We ran PET-OMAD-S (machine-learned potential) on Al4AsN3 (space group P-43m) and found that its unit cell volume (Z = 1) is 104.6 Å³.

When KBa2MnTe4Br (space group I4/mcm) is calculated with DFT-PBE, the unit cell volume (Z = 4) is 1358 Å³.

We ran DFT (r2SCAN) on CuAu-ordered GaAs0.5Sb0.5 and found that its unit cell volume (4 atoms) is 102.9 Å³.

We ran DFT (r2SCAN) on TlSn2Te3 (space group P-3m1) and found that its unit cell volume (6 atoms) is 197.6 Å³.

We ran DFT (r2SCAN) on intermetallic MnRu3 (space group Pm-3m) and found that its unit cell volume (Z = 1) is 54.40 Å³.

When Hg2AgInSe4 (space group I-42m) is calculated with DFT (LDA), the unit cell volume is 436.8 Å³ and the number of formula units Z is 2.

We ran DFT-PBE on NaGaSi2O6 clinopyroxene and found that its unit cell volume (Z = 4) is 436.0 Å³.

When intermetallic Nb3Ru4Ti (space group I4/mmm) is calculated with DFT (r2SCAN), the unit cell volume is 247.2 Å³, the number of formula units Z is 2 and the volume per atom is 15.45 Å³.

When yttrium bismuth oxide (Y3BiO7) (space group Cmcm) is calculated with hybrid DFT (HSE06), the unit cell volume (44 atoms) is 602.8 Å³.

When CsRb2PuCl8 (space group P2/m) is calculated with r2SCAN+rVV10, the unit cell volume is 432.1 Å³ and the number of formula units Z is 1.

We ran r2SCAN+U on Co8OsO4(SO4)7 (space group Pm) and found that its unit cell volume is 547.7 Å³ and its number of formula units Z is 1.

We ran DFT (r2SCAN) on niobium hydride (NbH) (space group Cccm) and found that its unit cell volume (Z = 4) is 83.02 Å³.

We ran DFT (r2SCAN) on Ag2SiS3 (space group Imm2) and found that its unit cell volume (Z = 2) is 253.6 Å³.

When lithium germanide (LiGe) (space group P2/m) is calculated with DFT (r2SCAN), the unit cell volume (Z = 3) is 93.36 Å³.

When barium strontium tin oxide (Ba2SrSnO) (space group P4/mmm) is calculated with HISS, the unit cell volume (5 atoms) is 153.5 Å³ and the volume per atom is 30.70 Å³.

We ran DFT-PBE on TaNb2P3 (space group Cm) and found that its unit cell volume (Z = 4) is 383.2 Å³ and its volume per atom is 15.97 Å³.

When Au2AgZn (space group P4/mmm) is calculated with hybrid DFT (HSE06), the unit cell volume (4 atoms) is 66.92 Å³.

We ran DFT (r2SCAN) on LaY2RhPd2Ge3 (space group Amm2) and found that its unit cell volume (Z = 2) is 357.4 Å³.

We ran MACE-MPA-0 (machine-learned potential) on K5PtAgO2 (space group P4/mmm) and found that its unit cell volume is 273.2 Å³ and its number of atoms in the cell is 9.

We ran r2SCAN+rVV10 on intermetallic Na3Al2Bi3 (space group Cmcm) and found that its unit cell volume (32 atoms) is 934.7 Å³ and its volume per atom is 29.21 Å³.

We ran DFT-PBE on thulium cobalt iridium boride (TmCoIrB2) (space group Fdd2) and found that its unit cell volume is 525.6 Å³ and its number of formula units Z is 8.

We ran hybrid DFT (HSE06) on ZnInAsTe (space group Pmm2) and found that its unit cell volume is 115.1 Å³ and its number of formula units Z is 1.

When Nb2TiGeC4 (space group P3m1) is calculated with DFT (r2SCAN), the unit cell volume (8 atoms) is 107.0 Å³ and the volume per atom is 13.38 Å³.

When epsilon-Ti2N (space group P42/mnm) is calculated with DFT (r2SCAN), the unit cell volume is 73.97 Å³ and the number of formula units Z is 2.